When tetragonal MgCdZn2S4 in I-42m, no. 121 is calculated with r²SCAN, the refractive indices for light polarised (across c) is 2.231 and the refractive indices for light polarised (along c) is 2.227.
We ran HSE on Al vacancy in GaAl3P4 in P-43m and found that its emission width at 300 K (hole capture at charge -2) is 0.28 eV.